First-principles data

We ran r2SCAN meta-GGA on LiMg2In2 (Cmcm) and found that its solar absorptance of a flat surface is 22 %, its plasmonic figure of merit −ε′/ε″ at 300 nm is 2.92, its optical reflectance for 300 nm light is 82 %, its T_vis (daylight, 10 nm thick film) is 14 %, its reflectance difference between polarizations at 300 nm is 2 points and its median-to-maximum ratio of the plasma frequencies along the three principal axes is 0.86. We ran r2SCAN meta-GGA on Sc4NiPt3 (Im-3m) and found that its solar absorptance of a flat surface is 37 %, its plasmonic figure of merit −ε′/ε″ at 800 nm is 1.06, its optical reflectance for 800 nm light is 68 % and its T_vis (daylight, 10 nm thick film) is 51 %. We ran r2SCAN meta-GGA on BaCu2Sb2 (barium copper antimonide) (I4/mmm, tetragonal) and found that its solar absorptance of a flat surface is 51 %, its plasmonic figure of merit −ε′/ε″ at 555 nm is 0.00, its optical reflectance for 555 nm light is 50 %, its T_vis (daylight, 10 nm thick film) is 32 %, its reflectance difference between polarizations at 555 nm is 20 points and its median-to-maximum ratio of the plasma frequencies along the three principal axes is 1. When NbSe3 (P21/m) is calculated with r2SCAN+rVV10, the solar absorptance of a flat surface is 56 %, the plasmonic figure of merit −ε′/ε″ at 633 nm is 0.00 and the optical reflectance for 633 nm light is 41 %. When the Ca-In-Pb compound CaIn2Pb (P4/mmm, tetragonal) is calculated with r2SCAN meta-GGA, the solar absorptance of a flat surface is 19 %, the plasmonic figure of merit −ε′/ε″ at 633 nm is 1.41, the optical reflectance for 633 nm light is 79 %, the T_vis (daylight, 10 nm thick film) is 23 % and the reflectance difference between polarizations at 633 nm is 8 points. When Cu4Te4I (Immm) is calculated with r2SCAN+rVV10, the solar absorptance of a flat surface is 49 %, the plasmonic figure of merit −ε′/ε″ at 633 nm is 0.99 and the optical reflectance for 633 nm light is 47 %. We ran r2SCAN meta-GGA on the Mg-Cu-Al compound MgCuAl (Imma, orthorhombic) and found that its solar absorptance of a flat surface is 28 %, its plasmonic figure of merit −ε′/ε″ at 250 nm is 1.14, its optical reflectance for 250 nm light is 62 % and its T_vis (daylight, 10 nm thick film) is 13 %. We ran r2SCAN+rVV10 on Ti2CS (P63/mmc) and found that its solar absorptance of a flat surface is 47 %, its plasmonic figure of merit −ε′/ε″ at 633 nm is 0.00 and its optical reflectance for 633 nm light is 50 %.